Computed values

HgMgSe₂ (P3m1), Hg on the Mg site, in the growth regime where the defect forms most readily
functional: r²SCAN+rVV10 with HSE06 band edges
defect formation energy of the 0 charge state for EF at the valence band edge: 0.05 eV

BaSi4O9 (P321), K on Ba's site, in the growth that favours it most
functional: r²SCAN with HSE06 band edges
remark: further charges may be stable
defect formation energy of the 0 charge state for EF at the valence band edge: 1.49 eV
defect formation energy of the -1 charge state for EF at the valence band edge: 2.93 eV

zinc-blende cadmium sulfide, Cl replacing S, in the growth regime where the defect forms most readily
functional: r²SCAN with HSE06 band edges
remark: further charges may be stable
defect formation energy of the +1 charge state for EF at the valence band edge: -1.37 eV
defect formation energy of the 0 charge state for EF at the valence band edge: 0.71 eV

Bi₂Se₂S (R3m), N replacing Se, Wyckoff position 3a at (0, 0, 0.39), chemical potentials most favourable to the defect
functional: r²SCAN+rVV10 with HSE06 band edges
remark: further charges may be stable
defect formation energy of the +3 charge state for EF at the valence band edge: 3.81 eV
defect formation energy of the +2 charge state for EF at the valence band edge: 3.64 eV
defect formation energy of the +1 charge state for EF at the valence band edge: 3.51 eV
defect formation energy of the -1 charge state for EF at the valence band edge: 3.56 eV

SiC (silicon carbide) (P3m1), C self-interstitial, in the growth regime where the defect forms most readily
functional: r²SCAN with HSE06 band edges
defect formation energy of the +2 charge state for EF at the valence band edge: 3.98 eV
defect formation energy of the +1 charge state for EF at the valence band edge: 4.83 eV
defect formation energy of the 0 charge state for EF at the valence band edge: 6.41 eV
defect formation energy of the -1 charge state for EF at the valence band edge: 9.00 eV
defect formation energy of the -2 charge state for EF at the valence band edge: 12.14 eV

cubic sodium sulfide, Cl replacing S, in the growth regime where the defect forms most readily
functional: r²SCAN with HSE06 band edges
defect formation energy of the +1 charge state for EF at the valence band edge: -2.38 eV
defect formation energy of the 0 charge state for EF at the valence band edge: 1.04 eV

InBa₂SbSe₅ (Cmc2₁), vacancy on the Ba sublattice, Wyckoff position 4a at (0, 0.11, 0), chemical potentials most favourable to the defect
functional: r²SCAN+rVV10 with HSE06 band edges
remark: By its imaginary polar vibration the perfect crystal would distort at 0 K, and these numbers are for the undistorted form
defect formation energy of the +2 charge state for EF at the valence band edge: 0.84 eV
defect formation energy of the -2 charge state for EF at the valence band edge: 1.88 eV

Mg₃CaGeN₄ (Cm), Li replacing Mg, 2a site at x = 0.79, y = 0, z = 0.15, in equilibrium with the competing phases the host would decompose into
functional: r²SCAN with HSE06 band edges
remark: further charges may be stable
defect formation energy of the 0 charge state for EF at the valence band edge: 1.71 eV
defect formation energy of the -1 charge state for EF at the valence band edge: 2.44 eV

SnBa₅Te₆ (C2/m), In replacing Sn, in the growth regime where the defect forms most readily
functional: r²SCAN+rVV10 with HSE06 band edges
defect formation energy of the +1 charge state for EF at the valence band edge: -0.20 eV
defect formation energy of the 0 charge state for EF at the valence band edge: 0.75 eV
defect formation energy of the -1 charge state for EF at the valence band edge: 1.70 eV

Ba₂Si (dibarium silicide) (Pnma), Si self-interstitial, in the growth regime where the defect forms most readily
functional: r²SCAN with HSE06 band edges
remark: further charges may be stable
defect formation energy of the +2 charge state for EF at the valence band edge: 0.95 eV
defect formation energy of the +1 charge state for EF at the valence band edge: 1.09 eV

Ag4P2S7 (C2/c), O on S's site, site 4e at 0 -0.0 0.25, in the growth that favours it most
functional: r²SCAN with HSE06 band edges
remark: further charges may be stable
defect formation energy of the 0 charge state for EF at the valence band edge: 0.07 eV

YAB (YAB) (R32), B on the Al site, in the growth regime where the defect forms most readily
functional: r²SCAN with HSE06 band edges
remark: further charges may be stable
defect formation energy of the 0 charge state for EF at the valence band edge: 2.68 eV
defect formation energy of the -1 charge state for EF at the valence band edge: 8.99 eV
defect formation energy of the -2 charge state for EF at the valence band edge: 15.56 eV